| formula | symmetry | system | expt. | method | remark | magnetization M [Bohr magnetons per atom] |
|---|---|---|---|---|---|---|
| TiNb6Mn2 | C2/m | - | - | DFT (r2SCAN) | - | 0.00 |
| thallium actinium neptunium sulfide Tl3Ac2NpS6 | C2/m, no. 12 | - | - | r2SCAN+rVV10 | - | 0.00 |
| intermetallic V2Ga | - | (110)-oriented film, film thickness ~11 Å | - | DFT-LDA | - | 0.21 |
| NaPuSnCl6 | P-31c | - | - | r2SCAN+U | - | 0.56 |
| lanthanum gallium germanide La8GaGe2 | C2/m, no. 12 | - | - | DFT (r2SCAN) | - | 0.23 |
| Fe2P-type Pd2Si | - | - | - | BLYP | - | 0.00 |
| V(SO4)2 | P1, no. 1 | - | - | r2SCAN+U | - | 0.09 |
| potassium copper uranium selenide KCuUSe3 | Cmcm, no. 63 | - | - | r2SCAN+rVV10 | the magnetic order is undecided | 0.33 |
| lanthanum indium chloride La4InCl5 | C2/m, no. 12 | - | - | r2SCAN+rVV10 | - | 0.00 |
| MnBr2Cl | Ama2, no. 40 | - | - | DFT-LDA | - | 0.83 |
| isoferroplatinum (FePt3) | - | - | FePt3 (disordered fcc, Fm-3m): saturation moment per atom 1 μB (disordered by cold working, low temperature) | WC | not the ground state | 1.08 |
| HfCoNiSi2 | I-4m2 | - | - | LDA (VWN) | - | 0.06 |
| manganese molybdenum oxide Mn2MoO6 | P42/mnm, no. 136 | - | - | r2SCAN+U | - | 0.00 |
| cadmium lanthanum manganese oxide CdLa2MnO6 | R3, no. 146 | 57% unlike-species pairs, R3 ordering | - | DFT (PBEsol) | - | 0.30 |
| Na7TaMo4Tc3O24 | P1, no. 1 | - | - | r2SCAN+U | the magnetic order is undecided | 0.00 |
| Ag2InGaPo4 | I-4, no. 82 | - | - | HSE06+D3 | - | 0.00 |
| potassium sodium zinc phosphide K3NaZnP14 | P1, no. 1 | - | - | DFT (r2SCAN) | - | 0.00 |
| chromium selenide Cr5Se8 | C2/m, no. 12 | - | - | DFT (r2SCAN) | - | 1.08 |
| cobalt silicide Co11Si28 | R-3m, no. 166 | - | - | DFT (r2SCAN) | - | 0.00 |
| YbFePoO6 | P-31c | - | - | r2SCAN+U | - | 0.00 |
| Sc2N | R-3m | - | - | DFT (r2SCAN) | - | 0.04 |
| cadmium cobalt selenide CdCoSe2 | P-4m2, no. 115 | - | - | r2SCAN+rVV10 | not the ground state | 0.75 |
| calcium yttrium scandium oxide Ca3YSc8O16 | Pm, no. 6 | - | - | DFT (r2SCAN) | - | 0.00 |
| nickel nitride Ni8N | Fm-3m, no. 225 | +0.5% axial strain in the [001] direction | - | hybrid DFT (HSE06) | - | 0.58 |
| Cu3(BO3)2 | I-4, no. 82 | - | - | r2SCAN+U+rVV10 | - | 0.00 |
| Ge3O5 | P1, no. 1 | - | - | DFT (r2SCAN) | - | 0.00 |
| ZrTi2Bi | P42/mmc | - | - | DFT (r2SCAN) | - | 0.00 |
| barium manganese iridium oxide BaMnIrO6 | P312, no. 149 | - | - | r2SCAN+U | - | 0.00 |
| chromium titanium niobium nitride CrTi2NbN4 | R3m, no. 160 | - | - | TASK | - | 0.33 |
| indium titanium aluminum antimonide InTiAl2Sb4 | I-4, no. 82 | - | - | DFT (PBEsol) | - | 0.12 |
| perite PbBiO2Cl | - | - | - | r2SCAN+rVV10 | - | 0.00 |
| rubidium iron sulfide Rb4Fe2S5 | P-1, no. 2 | - | - | r2SCAN+rVV10 | - | 0.00 |